{"formula": "Pt3In2", "sg": "P63/mmc, No. 194", "xc": "r²SCAN", "one-dimensional rms displacement of Pt atoms at 0 K [Å]": 0.031, "one-dimensional rms displacement of In atoms at 0 K [Å]": 0.036}
{"formula": "Th6Mg23", "sg": "Fm-3m, No. 225", "xc": "r²SCAN", "one-dimensional rms displacement of Th atoms at 0 K [Å]": 0.037, "one-dimensional rms displacement of Mg atoms at 0 K [Å]": 0.063}
{"formula": "Mg2TaN3", "sg": "C2/c", "xc": "r²SCAN", "one-dimensional rms displacement of Mg atoms at 0 K [Å]": 0.049, "one-dimensional rms displacement of Ta atoms at 0 K [Å]": 0.026, "one-dimensional rms displacement of N atoms at 0 K [Å]": 0.051}
{"formula": "Sr2NF", "sg": "R-3m, No. 166", "xc": "r²SCAN", "one-dimensional rms displacement of Sr atoms at 0 K [Å]": 0.041, "one-dimensional rms displacement of N atoms at 0 K [Å]": 0.063, "one-dimensional rms displacement of F atoms at 0 K [Å]": 0.076}
{"formula": "Ba5(PO4)3Br", "sg": "P63/m, No. 176", "xc": "r²SCAN", "one-dimensional rms displacement of Ba atoms at 0 K [Å]": 0.038, "one-dimensional rms displacement of P atoms at 0 K [Å]": 0.043, "one-dimensional rms displacement of O atoms at 0 K [Å]": 0.065, "one-dimensional rms displacement of Br atoms at 0 K [Å]": 0.046}
{"formula": "monoclinic SiP2O7", "sg": "P21/c", "xc": "r²SCAN", "one-dimensional rms displacement of Si atoms at 0 K [Å]": 0.040, "one-dimensional rms displacement of P atoms at 0 K [Å]": 0.036, "one-dimensional rms displacement of O atoms at 0 K [Å]": 0.054}
{"formula": "Na5PuO6", "sg": "C2/m, No. 12", "xc": "r²SCAN", "one-dimensional rms displacement of Na atoms at 0 K [Å]": 0.065, "one-dimensional rms displacement of Pu atoms at 0 K [Å]": 0.027, "one-dimensional rms displacement of O atoms at 0 K [Å]": 0.058}
{"formula": "LaAl4", "sg": "I4/mmm, No. 139", "xc": "r²SCAN", "one-dimensional rms displacement of La atoms at 0 K [Å]": 0.039, "one-dimensional rms displacement of Al atoms at 0 K [Å]": 0.057}
{"formula": "FeTiO3", "sg": "P1", "xc": "r²SCAN+U", "one-dimensional rms displacement of Fe atoms at 0 K [Å]": 0.042, "one-dimensional rms displacement of Ti atoms at 0 K [Å]": 0.039, "one-dimensional rms displacement of O atoms at 0 K [Å]": 0.054}
{"formula": "BaSbO2Cl", "sg": "Cmcm, No. 63", "xc": "r²SCAN", "one-dimensional rms displacement of Ba atoms at 0 K [Å]": 0.038, "one-dimensional rms displacement of Sb atoms at 0 K [Å]": 0.036, "one-dimensional rms displacement of O atoms at 0 K [Å]": 0.060, "one-dimensional rms displacement of Cl atoms at 0 K [Å]": 0.063}
{"formula": "LaCuMgSe3", "sg": "P21/m, No. 11", "xc": "r²SCAN", "one-dimensional rms displacement of La atoms at 0 K [Å]": 0.037, "one-dimensional rms displacement of Cu atoms at 0 K [Å]": 0.051, "one-dimensional rms displacement of Mg atoms at 0 K [Å]": 0.063, "one-dimensional rms displacement of Se atoms at 0 K [Å]": 0.043}
{"formula": "TbMoB4", "sg": "Pbam, No. 55", "xc": "r²SCAN", "one-dimensional rms displacement of Tb atoms at 0 K [Å]": 0.028, "one-dimensional rms displacement of Mo atoms at 0 K [Å]": 0.028, "one-dimensional rms displacement of B atoms at 0 K [Å]": 0.053}
{"formula": "Gd2Ru2O7", "sg": "Fd-3m, No. 227", "xc": "r²SCAN", "one-dimensional rms displacement of Gd atoms at 0 K [Å]": 0.033, "one-dimensional rms displacement of Ru atoms at 0 K [Å]": 0.029, "one-dimensional rms displacement of O atoms at 0 K [Å]": 0.054}
{"formula": "Rb2PtCl6", "sg": "Fm-3m, No. 225", "xc": "r²SCAN+rVV10", "one-dimensional rms displacement of Rb atoms at 0 K [Å]": 0.056, "one-dimensional rms displacement of Pt atoms at 0 K [Å]": 0.034, "one-dimensional rms displacement of Cl atoms at 0 K [Å]": 0.061}
{"formula": "Ca3Te2S", "sg": "P-3m1", "xc": "r²SCAN+rVV10", "one-dimensional rms displacement of Ca atoms at 0 K [Å]": 0.053, "one-dimensional rms displacement of Te atoms at 0 K [Å]": 0.039, "one-dimensional rms displacement of S atoms at 0 K [Å]": 0.055}
{"formula": "A7 P", "xc": "r²SCAN+rVV10", "one-dimensional rms displacement of P atoms at 0 K [Å]": 0.049}
{"formula": "NiPtF6", "sg": "R-3, No. 148", "xc": "r²SCAN+U", "one-dimensional rms displacement of Ni atoms at 0 K [Å]": 0.040, "one-dimensional rms displacement of Pt atoms at 0 K [Å]": 0.029, "one-dimensional rms displacement of F atoms at 0 K [Å]": 0.060}
{"formula": "CaLaNiFeO6", "sg": "Pc", "xc": "r²SCAN+U", "one-dimensional rms displacement of Ca atoms at 0 K [Å]": 0.049, "one-dimensional rms displacement of La atoms at 0 K [Å]": 0.033, "one-dimensional rms displacement of Ni atoms at 0 K [Å]": 0.036, "one-dimensional rms displacement of Fe atoms at 0 K [Å]": 0.034, "one-dimensional rms displacement of O atoms at 0 K [Å]": 0.058}
{"formula": "PbF4", "sg": "I4/mmm, No. 139", "xc": "r²SCAN+rVV10", "one-dimensional rms displacement of Pb atoms at 0 K [Å]": 0.032, "one-dimensional rms displacement of F atoms at 0 K [Å]": 0.073}
{"formula": "Cs4Ni3F10", "sg": "Cmce, No. 64", "xc": "r²SCAN+U", "one-dimensional rms displacement of Cs atoms at 0 K [Å]": 0.046, "one-dimensional rms displacement of Ni atoms at 0 K [Å]": 0.043, "one-dimensional rms displacement of F atoms at 0 K [Å]": 0.068}
{"formula": "K2MgZr2Se6", "sg": "C2/m", "xc": "r²SCAN+rVV10", "one-dimensional rms displacement of K atoms at 0 K [Å]": 0.064, "one-dimensional rms displacement of Mg atoms at 0 K [Å]": 0.064, "one-dimensional rms displacement of Zr atoms at 0 K [Å]": 0.043, "one-dimensional rms displacement of Se atoms at 0 K [Å]": 0.044}
{"formula": "Mg3SeO6", "sg": "R-3", "xc": "r²SCAN", "one-dimensional rms displacement of Mg atoms at 0 K [Å]": 0.049, "one-dimensional rms displacement of Se atoms at 0 K [Å]": 0.030, "one-dimensional rms displacement of O atoms at 0 K [Å]": 0.052}
{"formula": "beta-LaSc3(BO3)4", "sg": "R32", "xc": "r²SCAN", "one-dimensional rms displacement of La atoms at 0 K [Å]": 0.037, "one-dimensional rms displacement of Sc atoms at 0 K [Å]": 0.041, "one-dimensional rms displacement of B atoms at 0 K [Å]": 0.052, "one-dimensional rms displacement of O atoms at 0 K [Å]": 0.060}
{"formula": "CaMn2Bi2", "sg": "P21/m", "xc": "r²SCAN", "one-dimensional rms displacement of Ca atoms at 0 K [Å]": 0.057, "one-dimensional rms displacement of Mn atoms at 0 K [Å]": 0.053, "one-dimensional rms displacement of Bi atoms at 0 K [Å]": 0.038}
{"formula": "Ni4B3", "sg": "C2/c", "xc": "r²SCAN", "one-dimensional rms displacement of Ni atoms at 0 K [Å]": 0.039, "one-dimensional rms displacement of B atoms at 0 K [Å]": 0.058}
{"formula": "YCuHfS4", "sg": "Imma, No. 74", "xc": "r²SCAN", "one-dimensional rms displacement of Y atoms at 0 K [Å]": 0.041, "one-dimensional rms displacement of Cu atoms at 0 K [Å]": 0.054, "one-dimensional rms displacement of Hf atoms at 0 K [Å]": 0.034, "one-dimensional rms displacement of S atoms at 0 K [Å]": 0.050}
{"formula": "alpha-cristobalite GeO2", "sg": "P41212", "xc": "r²SCAN", "one-dimensional rms displacement of Ge atoms at 0 K [Å]": 0.039, "one-dimensional rms displacement of O atoms at 0 K [Å]": 0.063}
{"formula": "Nb10Ga6C", "sg": "P-31m, No. 162", "xc": "r²SCAN", "one-dimensional rms displacement of Nb atoms at 0 K [Å]": 0.034, "one-dimensional rms displacement of Ga atoms at 0 K [Å]": 0.038, "one-dimensional rms displacement of C atoms at 0 K [Å]": 0.055}
{"formula": "BaGa2Te2S2", "sg": "Cccm, No. 66", "xc": "r²SCAN+rVV10", "one-dimensional rms displacement of Ba atoms at 0 K [Å]": 0.045, "one-dimensional rms displacement of Ga atoms at 0 K [Å]": 0.046, "one-dimensional rms displacement of Te atoms at 0 K [Å]": 0.042, "one-dimensional rms displacement of S atoms at 0 K [Å]": 0.056}
{"formula": "SnGeO4", "sg": "I41md", "xc": "r²SCAN", "one-dimensional rms displacement of Sn atoms at 0 K [Å]": 0.029, "one-dimensional rms displacement of Ge atoms at 0 K [Å]": 0.034, "one-dimensional rms displacement of O atoms at 0 K [Å]": 0.052}
{"formula": "LaYV2O8", "sg": "I-4m2, No. 119", "xc": "r²SCAN", "one-dimensional rms displacement of La atoms at 0 K [Å]": 0.032, "one-dimensional rms displacement of Y atoms at 0 K [Å]": 0.037, "one-dimensional rms displacement of V atoms at 0 K [Å]": 0.038, "one-dimensional rms displacement of O atoms at 0 K [Å]": 0.062}
{"formula": "zinc-blende InP", "xc": "r²SCAN+rVV10", "one-dimensional rms displacement of In atoms at 0 K [Å]": 0.041, "one-dimensional rms displacement of P atoms at 0 K [Å]": 0.049}